{"formula": "LaNbO4", "sg": "P-4m2", "xc": "DFT (PBE)", "unit cell volume [Å³]": 77.23, "number of atoms in the cell": 6, "volume per atom [Å³]": 12.87}
{"formula": "MgHg5S6", "sg": "C222", "xc": "PBEsol+D3", "cell volume V (24 atoms) [Å³]": 584.3, "volume per atom [Å³]": 24.35}
{"formula": "Al2VBO6", "sg": "Pnma", "xc": "r2SCAN+U", "unit cell volume [Å³]": 348.8, "number of atoms in the cell": 40}
{"formula": "ZrW3O8", "sg": "P1", "xc": "PET-MAD-S 1.6 (machine-learned potential)", "volume of the conventional unit cell (12 atoms) [Å³]": 126.7}
{"formula": "α-Li2O", "xc": "MACE-MPA-0 (a learned potential that was trained on PBE), at its own relaxed structure and not DFT's", "conventional cell volume (12 atoms) [Å³]": 101.4}
{"formula": "CaAgSi3", "sg": "I4mm, #107", "xc": "r2SCAN meta-GGA", "unit cell volume (Z = 2) [Å³]": 187.0}
{"formula": "Ge3Se2S4", "sg": "P-1", "xc": "r2SCAN+D3(BJ)", "unit cell volume (Z = 1) [Å³]": 186.7, "volume per atom [Å³]": 20.74}
{"formula": "wurtzite MgSe", "sg": "P63mc, #186", "xc": "r2SCAN meta-GGA", "volume of the conventional unit cell [Å³]": 105.2, "number of atoms in the cell": 4}